First-principles data

La$_{2}$Co$_{2}$Ag in Cmmm | r2SCAN | energy above the convex hull: 49 meV atom⁻¹ | E$_{coh}$: 4.12 eV atom⁻¹ | electronic DOS g(E$_{F}$): 0.54 per eV per atom | bare Sommerfeld coefficient: 6.35 mJ/(mol K²) | volumetric mass density: 7.36 g/cm3